DFT results

According to r2SCAN, PbCu12Be5Ge6Se24 (C2) has a unit cell volume (Z = 2) of 2020 Å³.

At the r2SCAN level, PbTlTi (Fddd) shows a unit cell volume (Z = 16) of 1175 Å³.

According to PBEsol, In2CuSnAu2 (C2) has a unit cell volume (12 atoms) of 238.5 Å³.

According to PBEsol, SnMg4Te4Se (Cm) has a unit cell volume (20 atoms) of 665.5 Å³.

According to r²SCAN+rVV10, Ag5Os2Cl12 (P-1) has a unit cell volume of 455.4 Å³, a number of formula units Z of 1 and a volume per atom of 23.97 Å³.

According to r²SCAN+rVV10, Na2Mn3S4 (Ibam) has a unit cell volume (Z = 4) of 750.2 Å³ and a volume per atom of 20.84 Å³.

At the HSE12s level, AlTi4N3 (P63/mmc) shows a unit cell volume of 175.9 Å³ and a number of formula units Z of 2.

According to MACE-MPA-0 (machine-learned potential), Ga3Ta12Ge (Fm-3) has a unit cell volume (64 atoms) of 1067 Å³ and a volume per atom of 16.67 Å³.

At the PET-MAD-S 1.6 (machine-learned potential) level, ScSeF (P63/mmc) shows a unit cell volume (Z = 2) of 95.68 Å³.

According to SevenNet-0 (machine-learned potential), Y2MgF8 (C2/m) has a unit cell volume of 295.6 Å³, a number of atoms in the cell of 22 and a volume per atom of 13.44 Å³.

At the r²SCAN+rVV10 level, BiNb3Te3 (P63/m) shows a unit cell volume (14 atoms) of 368.9 Å³.

At the PBE+D4 level, Al4Sb3Bi (P-4m2) shows a unit cell volume of 240.1 Å³ and a number of formula units Z of 1.

At the MS2 level, AlCuAgNi (F-43m) shows a unit cell volume (Z = 4) of 207.8 Å³.

At the r2SCAN level, Cs2InGaH4 (Amm2) shows a unit cell volume of 393.0 Å³ and a number of atoms in the cell of 16.

At the PBEsol level, TiMnCu2S4 (Fmm2) shows a unit cell volume (Z = 4) of 590.0 Å³.

At the MACE-MPA-0 (machine-learned potential) level, Ga3Pt2Mg4 (C2/m) shows a unit cell volume (Z = 2) of 328.1 Å³.